Computed values

barytocalcite BaCa(CO₃)₂ / DFT (r2SCAN) / calculated band-gap energy: 5.37 eV
CuAlSeS (space group I212121) / perturbation theory (r2SCAN) / ε∞ (AMSET input): 6.5